DFT results

| Formula | Symmetry | System | Functional | Remark | Result | experiment |
|---|---|---|---|---|---|---|
| CsPb2F5 | I4/mmm | - | DD-r²SCANH | - | calculated smallest direct gap 6.431 eV | - |
| tetragonal GeHg2P4Sn | #82 | - | QSGW | - | calculated smallest direct gap 0.707 eV | - |
| trigonal MgSe6Zn5 | #156 | - | PBE0 | - | calculated smallest direct gap 3.221 eV | - |
| monoclinic NaO5PZr | #15 | +3.6% biaxial strain in the (001) plane | DD-r²SCANH | - | calculated smallest direct gap 7.429 eV; median energy of the optical transitions 13.60 eV | - |
| cubic Na2O | #227 | -1% biaxial strain in the (111) plane | HSE06 | - | calculated smallest direct gap 2.369 eV; energy relative to the unstrained cell 0.502 meV/atom; mean in-plane stress, positive in tension -0.196 GPa | - |
| CTe2 | P42/mnm | - | M06 | - | calculated smallest direct gap 2.835 eV | - |
| monoclinic GeO8Si2Sn | #12 | - | WC | - | calculated smallest direct gap 2.489 eV | - |
| orthorhombic Cu2SnTe3 | #44 | +0.5% biaxial strain in the (010) plane | HSE06 | doubtful | calculated smallest direct gap 0.285 eV | - |
| SnPtS2Te2 | P2/m | - | rSCAN | - | calculated smallest direct gap 0.454 eV | - |
| rhombohedral Cd2S3SeSn2 | #160 | on the lattice of Pb2Sn2S3Se | TPSSh | - | calculated smallest direct gap 0.899 eV | - |
| NaLi3B2F10 | C2/m | +1% biaxial strain in the (001) plane, other dimensions held | GW (G0W0 from HSE06) | - | calculated smallest direct gap 12.56 eV | - |
| triclinic Al2Rb2SSe3 | #1 | at 2 GPa | r2SCAN | - | calculated smallest direct gap 3.638 eV | - |
| rhombohedral Br6MgSn | #148 | - | evGW@r²SCAN | - | calculated smallest direct gap 3.508 eV | - |
| tetragonal Bi2Ca2SeSr2 | #139 | - | r²SCAN+rVV10 | - | calculated smallest direct gap 0.930 eV | - |
| monoclinic AsP2S6Tl | #4 | on the lattice of TlSbP2S6 | HSE06 | - | calculated smallest direct gap 3.019 eV | - |
| tetragonal AsLuO4 | #141 | - | r2SCAN | - | calculated smallest direct gap 4.557 eV | - |
| zinc-blende CdSe | F-43m | -3% biaxial strain in the (110) plane, other dimensions held | HSE06 | - | calculated smallest direct gap 1.561 eV; energy relative to the unstrained cell 19.77 meV/atom; mean in-plane stress, positive in tension -3.849 GPa | unstrained CdSe (zincblende, F-43m): band gap = 1.7 eV (300 K) |
| tetragonal Ba4ISbTe2 | #139 | - | GW (G0W0 from r²SCAN) | - | calculated smallest direct gap 1.654 eV | - |
| orthorhombic MgN4NiTh2 | #25 | +3% shear strain between [001] and [100] | HSE12s | doubtful | calculated smallest direct gap 1.757 eV | - |
| cubic AgBaBiSr | #216 | -1% biaxial strain in the (111) plane | r2SCAN | - | calculated smallest direct gap 0.692 eV | - |
| triclinic Ba4Ge3O12Sn | #1 | - | PBEsol | - | calculated smallest direct gap 2.910 eV | - |
| hexagonal PbTe | #194 | +1% uniaxial strain along [0001] | HSE06 | - | calculated smallest direct gap 0.565 eV; median energy of the optical transitions 2.967 eV; energy relative to the unstrained cell 0.556 meV/atom; uniaxial stress, positive in tension 0.514 GPa | unstrained PbTe (rocksalt, Fm-3m): smallest direct gap = 0.32 eV (300 K) |
| monoclinic Al2Ba2CdO6 | #12 | - | HISS | - | calculated smallest direct gap 4.551 eV | - |
| tetragonal BeH2 | #122 | -1.2% uniaxial strain along [100] | RS-DDH | - | calculated smallest direct gap 8.184 eV | - |